When kyawthuite (BiSbO$_{4}$) (C2/c, no. 15) is calculated with r2SCAN+rVV10, the unit cell volume is 310.3 Å³ and the number of atoms in the cell is 24.
We ran LDA on Nb2In (I4/mmm) and found that its unit cell volume (6 atoms) is 111.4 Å³.